Calculated properties

I4InK2Rb (space group P2/m) / DFT-HSE06 / calculated least direct gap 3.68 eV / calculated band gap with spin-orbit coupling 3.54 eV / calculated least direct gap with spin-orbit coupling 3.58 eV